Calculated properties

Q: What does DFT-PBEsol give for Ti3Ni2In3 (space group P-62m, No. 189)?
A: The volume of the unit cell (8 atoms) is 130.8 Å³.

Task: estimate the r²SCAN+rVV10 result for CeSb (space group Fm-3m).
Answer: volume of the unit cell 268.5 Å³ and number of formula units Z 4

Q: What does DFT (r2SCAN) give for Ca2CuNiN2 (space group P42/mnm, No. 136)?
A: The cell volume V (12 atoms) is 178.8 Å³.

Q: What does r²SCAN+rVV10 give for Al4(P2S6)3 (space group C2)?
A: The cell volume (56 atoms) is 1147 Å³ and the volume per atom is 20.49 Å³.

Q: What does DFT-PBEsol give for indium arsenide (space group P63/mmc, No. 194)?
A: The volume of the conventional unit cell is 91.74 Å³, the number of atoms in the cell is 4 and the volume per atom is 22.94 Å³.

Q: What does SevenNet-0 (machine-learned potential) give for Pb3HfTi2O9 (space group Cmmm, No. 65)?
A: The volume of the conventional unit cell (Z = 2) is 396.3 Å³.

Task: estimate the DFT (r2SCAN) result for Nb3MoAl2C2 (space group P3m1, No. 156).
Answer: cell volume (8 atoms) 113.7 Å³

Q: What does DFT-PBEsol give for Ru3Ge (space group Pm-3m, No. 221)?
A: The volume of the unit cell (Z = 1) is 54.42 Å³ and the volume per atom is 13.60 Å³.

Q: What does DFT-PBEsol give for AuInSe2 (space group R-3m, No. 166)?
A: The unit cell volume (hexagonal axes) is 326.3 Å³ and the number of atoms in the cell is 12.

Task: estimate the DFT (LDA) result for calcium oxide (space group P63/mmc, No. 194).
Answer: cell volume V 62.08 Å³, number of formula units Z 2 and volume per atom 15.52 Å³

Q: What does hybrid DFT (HSE06) give for In3Al2P4Sb (space group R3m, No. 160)?
A: The unit cell volume (hexagonal axes) is 754.2 Å³ and the number of atoms in the cell is 30.

Q: What does r²SCAN+rVV10 give for iron monoboride (space group Cmcm, No. 63)?
A: The unit-cell volume is 64.09 Å³, the number of formula units Z is 4 and the volume per atom is 8.011 Å³.